Q: What does r²SCAN give for Au3Sn2Ge3As6 (I-43m, No. 217) (remark: with spin-orbit coupling)?
A: The E_hull (compound itself excluded from the hull) is 58 meV per atom.

Task: estimate the r2SCANh result for CuMg12BS14 (P1, No. 1).
Answer: E_hull (compound itself excluded from the hull) 79 meV per atom